Simulation summary

We ran PET-OMat-S (machine-learned potential) on a neutral Te vacancy (next to 3 Cd and 1 Mg) in Mg$_3$Cd$_3$S$_4$Te$_2$ [Cm, no. 8] (pure-element reservoirs, 36-atom supercell) and found that its formation energy is 1.65 eV.
When HfTi2InC [P4/mmm] is calculated with r2SCAN meta-GGA, the states at the Fermi level per eV per atom of its element (Hf 5d) is 0.55, the states at the Fermi level per eV per atom of its element (Ti 3d) is 0.92, the states at the Fermi level per eV per atom of its element (In 5s) is 0.003, the states at the Fermi level per eV per atom of its element (In 5p) is 0.048 and the states at the Fermi level per eV per atom of its element (C 2p) is 0.044.
We ran HSE06 hybrid DFT on LiHoZrS$_4$ [Imma, no. 74] (remark: 4f levels left out) and found that its theoretical band gap is 2.02 eV.
We ran r2SCAN meta-GGA on Sc$_2$FePtC [P4/mmm, no. 123] and found that its unscreened plasma energy of free electrons is 4.12 eV, its least unscreened plasma energy over polarisations is 3.59 eV, its lowest plasmon is 9.20 eV, its sunlight absorbed by an opaque piece is 46 %, its daylight through a 10 nm film is 30 % and its width of hyperbolic range is 0.00 eV.
When Ni$_2$PtGe [I4/mcm, no. 140] is calculated with r2SCAN meta-GGA, the theoretical band gap is 0.00 eV.
We ran HSE06 hybrid DFT on Li$_3$YSc$_2$S$_3$Te$_3$ [P31m, no. 157] ((10$\bar{1}$0)-plane biaxial strain: -1.6%) (remark: without LO-TO splitting) and found that its highest zone-center phonon frequency is 410 cm-1.
We ran HSE06+D3 on C$_5$H$_{13}$Cl$_3$N$_2$Zn [P2$_1$, no. 4] and found that its theoretical band gap is 6.64 eV.
We ran r2SCAN meta-GGA on La$_2$WN$_3$ [Immm, no. 71] and found that its width of hyperbolic range is 0.52 eV and its mean interband ε2 from 800 to 2500 nm is 3.9.
We ran r2SCAN shifted to the HSE06 gap on KVO$_2$(SeO$_4$)·H$_2$O [P2$_1$/c, no. 14] and found that its refractive index at long wavelengths is 1.79, its electronic permittivity is 3.20, its refractive index at 589 nm is 1.82, its birefringence at long wavelengths is 0.191, its birefringence at 589 nm is 0.209 and its Abbe number is 32.
We ran r2SCAN+U on La$_2$NiMnO$_6$ [C2, no. 5] and found that its density is 6.75 g/cm³ and its energy above competing phases is 59 meV/atom.
When Ca$_2$ScSbO$_6$ [P2$_1$/m, no. 11] is calculated with r2SCAN meta-GGA, the electron mass (at 14° from [10−1]) is 0.49 m_e, the electron mass (at 16° from [101]) is 0.59 m_e and the electron mass (along b) is 0.64 m_e.
When SrCaFeSnO$_6$ [F$\bar{4}$3m, no. 216] is calculated with HSE06 hybrid DFT, the theoretical gap of one spin is 3.41 eV.
When the AlAs$_{1-x}$P$_x$ (x = 0.625)/GaAs$_{1-x}$P$_x$ (x = 0.6875) heterojunction (substrate: GaAs(001)) is calculated with HSE06 + spin-orbit coupling, the electron barrier from the first layer into the second is 0.351 eV, the hole barrier from the first layer into the second is -0.590 eV, the theoretical first layer's gap is 1.895 eV and the theoretical second layer's gap is 1.656 eV.
When Sr$_2$LuAgF$_8$ [I4/mmm, no. 139] is calculated with MS0, the formation energy is -3.51 eV/atom.
We ran r2SCAN meta-GGA on MoCr2Si [Ama2] and found that its elastic constant (C44) is 159 GPa, its elastic constant (C55) is 127 GPa and its elastic constant (C66) is 131 GPa.
We ran AM05 on Cs2Sb [Pnma] (remark: it relaxed far from the starting structure) and found that its formation energy is -0.39 eV/atom.